DFT results

crystal; symmetry; method; result
Ti4NbC3N2; R-3m; r²SCAN; "conventional cell volume (hexagonal axes) 303.3 Å³; number of atoms in the cell 30; volume per atom 10.11 Å³"
Al8GaInP10; #6; GFN1-xTB (tight binding); "conventional cell volume 442.2 Å³; number of formula units Z 1; volume per atom 22.11 Å³"
TaMo2Si3; #38; rev-vdW-DF2; "conventional cell volume 178.6 Å³; number of atoms in the cell 12"
cubic BiLi3; -; PBEsol; "conventional cell volume 294.3 Å³; number of atoms in the cell 16; volume per atom 18.39 Å³"
MoFe2O6; #14; r2SCAN+U; conventional cell volume (Z = 4) 454.7 Å³
spinel LiTi2O4; Fd-3m; RPBE; "conventional cell volume 618.8 Å³; number of atoms in the cell 56"
Al2ZnSiN4; #121; BEEF-vdW; "conventional cell volume 169.8 Å³; number of atoms in the cell 16"
Ti5W2O16; C2/m; r2SCAN+rVV10; conventional cell volume (92 atoms) 1110 Å³